Calculated properties

Ti4Ge3Si (P21/m); r²SCAN; dω/dP of the highest-frequency phonon 4.6 cm-1/GPa; γ$_i$ of the highest-frequency mode 1.65; minimum mode Grüneisen parameter for frequencies at or above 50 cm-1 1.3; K 140 GPa
Ca$_2$Pd$_2$In (C2/c); r²SCAN; dω/dP of the highest-frequency phonon 5.7 cm-1/GPa; γ$_i$ of the highest-frequency mode 1.81; minimum mode Grüneisen parameter for frequencies at or above 50 cm-1 0.7; K 63 GPa
TbRh2Ge2 (I4/mmm); r²SCAN; dω/dP of the highest-frequency phonon 4.8 cm-1/GPa; γ$_i$ of the highest-frequency mode 2.56; minimum mode Grüneisen parameter for frequencies at or above 50 cm-1 1.3; K 145 GPa
NaErSe$_2$ (R$\bar{3}$m); r²SCAN; dω/dP of the highest-frequency phonon 4.2 cm-1/GPa; γ$_i$ of the highest-frequency mode 0.93; minimum mode Grüneisen parameter for frequencies at or above 50 cm-1 0.88; K 43 GPa
FeIr$_3$ (Pm$\bar{3}$m); r²SCAN; dω/dP of the highest-frequency phonon 1.9 cm-1/GPa; γ$_i$ of the highest-frequency mode 3.15; minimum mode Grüneisen parameter for frequencies at or above 50 cm-1 3.15; K 305 GPa
Zr$_3$TiN$_4$ (R$\bar{3}$m); r²SCAN; dω/dP of the highest-frequency phonon 3.4 cm-1/GPa; γ$_i$ of the highest-frequency mode 1.71; minimum mode Grüneisen parameter for frequencies at or above 50 cm-1 1.45; K 265 GPa
NaCoF3 (Cmcm); r2SCAN+U; dω/dP of the highest-frequency phonon 7.7 cm-1/GPa; γ$_i$ of the highest-frequency mode 1.14; minimum mode Grüneisen parameter for frequencies at or above 50 cm-1 0.18; K 70 GPa
BaVO$_3$ (Pm$\bar{3}$m); r2SCAN+U; dω/dP of the highest-frequency phonon 3.1 cm-1/GPa; γ$_i$ of the highest-frequency mode 1.18; minimum mode Grüneisen parameter for frequencies at or above 50 cm-1 0.9; K 184 GPa